At the DFT-r2SCAN level, orthorhombic FeGaY (Imma, #74) (remark: the magnetic order is undecided) shows a total spin moment of 0.00 μB per formula unit.
At the optB88-vdW level, orthorhombic Fe₇Pt (Cmmm, #65) (remark: another spin order may be lower) shows a total spin moment of 17.33 μB per formula unit.
At the r2SCANh level, monoclinic MnO₂S₂Sr₂Zn (Cm, #8) shows a total spin moment of 0.00 μB per formula unit.
According to r2SCAN+U, rhombohedral CeCrF₆ (R3̄, #148) has a total spin moment of 0.00 μB per formula unit.